First-principles data

According to r2SCAN, Pt2AgIn (I4/mmm) has a volume of the conventional unit cell (8 atoms) of 133.4 Å³.

According to r2SCAN, D03 Fe3Al has a unit cell volume of 193.9 Å³, a number of atoms in the cell of 16 and a volume per atom of 12.12 Å³.